First-principles data

We ran r2SCAN on Sc6SbP2Se3 (space group C2/m) and found that its volume per atom is 20.8 Å3/atom.